We ran r²SCAN on Mg(HSeO3)2 in P21/c (at 300 K) and found that its third-order force as a percentage of the second-order force for classical thermal displacements is 17, its percentage contribution of four-phonon processes to the scattering of heat-carrying phonons is 24 and its percentage of lattice thermal conductivity from wave-like tunnelling is 12.

When zirconium nitride fluoride in P2_1/c (300 K) is calculated with r²SCAN, the third-order force as a percentage of the second-order force for classical thermal displacements is 12, the percentage contribution of four-phonon processes to the scattering of heat-carrying phonons is 7 and the percentage of lattice thermal conductivity from wave-like tunnelling is 7.

When MgTiIrAl in F-43m (600 K) is calculated with r²SCAN, the third-order force as a percentage of the second-order force for classical thermal displacements is 16, the percentage contribution of four-phonon processes to the scattering of heat-carrying phonons is 6 and the percentage of lattice thermal conductivity from wave-like tunnelling is 5.

We ran r²SCAN on gadolinium disulfide in P2_1/c (600 K) and found that its third-order force as a percentage of the second-order force for classical thermal displacements is 22, its percentage contribution of four-phonon processes to the scattering of heat-carrying phonons is 10 and its percentage of lattice thermal conductivity from wave-like tunnelling is 15.

When SmZrF7 in P2_1/c (300 K) is calculated with r²SCAN, the third-order force as a percentage of the second-order force for classical thermal displacements is 19, the percentage contribution of four-phonon processes to the scattering of heat-carrying phonons is 15 and the percentage of lattice thermal conductivity from wave-like tunnelling is 32.

We ran r2SCAN+rVV10 on bismuth telluride in P-3m1 (300 K) and found that its third-order force as a percentage of the second-order force for classical thermal displacements is 21, its percentage contribution of four-phonon processes to the scattering of heat-carrying phonons is 10 and its percentage of lattice thermal conductivity from wave-like tunnelling is 4.

When NiPdF6 in R-3 (300 K) is calculated with r2SCAN+U, the third-order force as a percentage of the second-order force for classical thermal displacements is 17, the percentage contribution of four-phonon processes to the scattering of heat-carrying phonons is 7 and the percentage of lattice thermal conductivity from wave-like tunnelling is 2.

We ran r²SCAN on SbB3O6 in C2 (600 K) and found that its third-order force as a percentage of the second-order force for classical thermal displacements is 17.

When Co5B16 in Pmma (at 600 K) is calculated with r²SCAN, the third-order force as a percentage of the second-order force for classical thermal displacements is 21, the percentage contribution of four-phonon processes to the scattering of heat-carrying phonons is 7 and the percentage of lattice thermal conductivity from wave-like tunnelling is 11.

When calcite-type ytterbium borate (300 K) is calculated with r²SCAN, the third-order force as a percentage of the second-order force for classical thermal displacements is 14, the percentage contribution of four-phonon processes to the scattering of heat-carrying phonons is 6 and the percentage of lattice thermal conductivity from wave-like tunnelling is 5.

We ran r2SCAN+rVV10 on Ca2SnSe3 in P-3m1 (300 K) and found that its third-order force as a percentage of the second-order force for classical thermal displacements is 20, its percentage contribution of four-phonon processes to the scattering of heat-carrying phonons is 16 and its percentage of lattice thermal conductivity from wave-like tunnelling is 13.

We ran r2SCAN+rVV10 on K2NaInAs2 in Ibam (300 K) and found that its third-order force as a percentage of the second-order force for classical thermal displacements is 24, its percentage contribution of four-phonon processes to the scattering of heat-carrying phonons is 9 and its percentage of lattice thermal conductivity from wave-like tunnelling is 7.

We ran r2SCAN+rVV10 on CdInAsS in R3m (600 K) and found that its third-order force as a percentage of the second-order force for classical thermal displacements is 28, its percentage contribution of four-phonon processes to the scattering of heat-carrying phonons is 42 and its percentage of lattice thermal conductivity from wave-like tunnelling is 2.

When BaCaZnAs2 in Cmc2_1 (600 K) is calculated with r2SCAN+rVV10, the third-order force as a percentage of the second-order force for classical thermal displacements is 26, the percentage contribution of four-phonon processes to the scattering of heat-carrying phonons is 11 and the percentage of lattice thermal conductivity from wave-like tunnelling is 14.

When La2Pd2AsPO2 in P4mm (600 K) is calculated with r²SCAN, the third-order force as a percentage of the second-order force for classical thermal displacements is 29, the percentage contribution of four-phonon processes to the scattering of heat-carrying phonons is 25 and the percentage of lattice thermal conductivity from wave-like tunnelling is 12.

We ran r2SCAN+rVV10 on Sc2TeS2 in Immm (at 300 K) and found that its third-order force as a percentage of the second-order force for classical thermal displacements is 18, its percentage contribution of four-phonon processes to the scattering of heat-carrying phonons is 19 and its percentage of lattice thermal conductivity from wave-like tunnelling is 2.

When BaMg5Sb4 in P-3m1 (300 K) is calculated with r2SCAN+rVV10, the third-order force as a percentage of the second-order force for classical thermal displacements is 22, the percentage contribution of four-phonon processes to the scattering of heat-carrying phonons is 17 and the percentage of lattice thermal conductivity from wave-like tunnelling is 14.

We ran r²SCAN on AgAsSeO6 in P312 (600 K) and found that its third-order force as a percentage of the second-order force for classical thermal displacements is 16, its percentage contribution of four-phonon processes to the scattering of heat-carrying phonons is 16 and its percentage of lattice thermal conductivity from wave-like tunnelling is 12.

We ran r2SCAN+rVV10 on K3BS3 in P2_1/c (300 K) and found that its third-order force as a percentage of the second-order force for classical thermal displacements is 21, its percentage contribution of four-phonon processes to the scattering of heat-carrying phonons is 18 and its percentage of lattice thermal conductivity from wave-like tunnelling is 51.

When ordered Ba0.5Sr0.5As2 in Pm (600 K) is calculated with r2SCAN+rVV10, the third-order force as a percentage of the second-order force for classical thermal displacements is 29, the percentage contribution of four-phonon processes to the scattering of heat-carrying phonons is 10 and the percentage of lattice thermal conductivity from wave-like tunnelling is 11.

We ran r²SCAN on Rb2Hf3OF12 in R-3m (300 K) and found that its third-order force as a percentage of the second-order force for classical thermal displacements is 15, its percentage contribution of four-phonon processes to the scattering of heat-carrying phonons is 12 and its percentage of lattice thermal conductivity from wave-like tunnelling is 29.

We ran r2SCAN+rVV10 on Ge3SeS2 in P2_1/m (300 K) and found that its third-order force as a percentage of the second-order force for classical thermal displacements is 19, its percentage contribution of four-phonon processes to the scattering of heat-carrying phonons is 16 and its percentage of lattice thermal conductivity from wave-like tunnelling is 7.

When Y2BiO2 in I4/mmm (300 K) is calculated with r²SCAN, the third-order force as a percentage of the second-order force for classical thermal displacements is 14, the percentage contribution of four-phonon processes to the scattering of heat-carrying phonons is 12 and the percentage of lattice thermal conductivity from wave-like tunnelling is 3.

When Ba3Al2As4 in Pnma (600 K) is calculated with r2SCAN+rVV10, the third-order force as a percentage of the second-order force for classical thermal displacements is 29, the percentage contribution of four-phonon processes to the scattering of heat-carrying phonons is 9 and the percentage of lattice thermal conductivity from wave-like tunnelling is 26.

We ran r²SCAN on Sr2Al6O11 in Pnnm (at 600 K) and found that its third-order force as a percentage of the second-order force for classical thermal displacements is 19, its percentage contribution of four-phonon processes to the scattering of heat-carrying phonons is 18 and its percentage of lattice thermal conductivity from wave-like tunnelling is 58.